[PBE+U] GdAu4In6 (Fddd): total magnetic moment = 0.00 μB per formula unit
[PBEsol+U+SOC] VGaF6 (R-3): total magnetic moment = 2.00 μB per formula unit
[r²SCAN+rVV10] HfGa (P4/mmm): total magnetic moment = 0.00 μB per formula unit
[r²SCAN] Sr16ErSc15O40 (Cm) (remark: 4f moments left out): total magnetic moment = 0.00 μB per formula unit
[GGA-PBEsol] MnFeCo20Ni2 (Amm2) (remark: doubtful; another spin order may be lower): total magnetic moment = 30.87 μB per formula unit
[r²SCAN+rVV10] CsLiSnSe2 (Pnma): total magnetic moment = 0.00 μB per formula unit
[r²SCAN] Cs2PaF7 (P63mc): total magnetic moment = 0.00 μB per formula unit
[r²SCAN] La3MnAl3Sn2 (P-62m): total magnetic moment = 0.00 μB per formula unit
[r²SCAN] W15Ge (Pm-3m): total magnetic moment = 0.00 μB per formula unit
[GGA-PBEsol] Ba2Cr2OSe2F2 (I4/mmm) (remark: not the ground state): total magnetic moment = 7.63 μB per formula unit
[GGA-PBE] Be15V6Ni8 (Fm-3m): total magnetic moment = 0.00 μB per formula unit
[GGA-PBEsol] Nb6Co5Cu (Immm) (remark: another spin order may be lower): total magnetic moment = 8.38 μB per formula unit
[r²SCAN] ScTaFe4Al2 (P4/mmm): total magnetic moment = 0.00 μB per formula unit
[MS2] TlAgMnSnI6 (R3) (remark: another spin order may be lower): total magnetic moment = 5.0 μB per formula unit
[r²SCAN] TaVNi4 (P4/mmm) (remark: the magnetic order is undecided): total magnetic moment = 0.00 μB per formula unit
[r²SCAN] Li2PdH6 (Fm-3m): total magnetic moment = 0.00 μB per formula unit